Q: What does r2SCAN + spin-orbit coupling give for ordered Sn0.875Ge0.125O2 [Immm]?
A: The undoped Seebeck coefficient (a, 900 K) is -783 μV/K, the undoped Seebeck coefficient (b, 900 K) is -788 μV/K and the undoped Seebeck coefficient (c, 900 K) is -886 μV/K.

Task: estimate the r2SCAN result for AlIrF6 [R-3] (at 300 K).
Answer: median free path (heat carriers) 56 nm, median speed (heat carriers) 3.7 km/s and median lifetime (heat carriers) 15 ps

Q: What does r2SCAN give for ordered Hf0.5Zr0.5TiAs [I4mm]?
A: The nearest neighbours (Ti–Ti) is 2.66 Å, the nearest neighbours (Ti–As) is 2.69 Å, the nearest neighbours (Hf–As) is 2.76 Å and the nearest neighbours (Zr–As) is 2.76 Å.

Task: estimate the r2SCAN with HSE06 band edges result for sulfur on the oxygen site in delafossite AgRhO2 [R-3m] (at the allowed chemical potentials that minimize its formation energy).
Answer: formation energy with Fermi level in mid gap 2.16 eV

Task: estimate the r2SCAN+rVV10 result for Sn5BiSb4 [I4/mmm] (remark: metallic, and in good metals electrons carry most of the heat).
Answer: bulk over shear modulus 1.92, longitudinal sound speed 3.69 km/s, transverse sound speed 2.04 km/s, mean sound speed 2.28 km/s, Debye temperature 221 K and minimum lattice thermal conductivity 0.46 W/(m K)

Q: What does r2SCAN give for YPt2Sn [P6_3/mmc]?
A: The plasma energy is 4.8 eV, the root mean square Fermi speed is 0.65 ×10⁶ m/s, the states of both spins at Fermi level is 0.43 per eV per atom, the electron phonon coupling lambda is 0.32, the transport electron phonon coupling is 0.34 and the phonon energy below which half of the transport coupling lies is 11 meV.

Q: What does optB86b-vdW give for ScSeF [Cmcm] (remark: doubtful: it includes the strain energy of another functional's geometry)?
A: The energy of formation is -2.74 eV/atom.

Task: estimate the r2SCAN result for ordered SrIn1.5Ga2Al0.5 [P-4m2].
Answer: mean Bader charge (Sr) 1.39 e, mean Bader charge (In) -0.28 e, mean Bader charge (Ga) -0.62 e and mean Bader charge (Al) 0.52 e